Calculated properties

Within r²SCAN+rVV10, tetragonal Ba2MnPd3Sb4 (No. 115) is found to have a V/N of 24.5 Å3/atom. Within HISS+SOC, the (100) antiperovskite Sr3GeO surface (No. 62) (d_slab = 7.1 Å) is found to have a theoretical bandgap energy of 0.39 eV.